Calculated properties

When an orthorhombic SrHfO₃ (010)/fcc Cu (100) stack is calculated with r2SCAN+rVV10 (remark: this method missed its lab check), the static permittivity of the film along the normal is 28.5.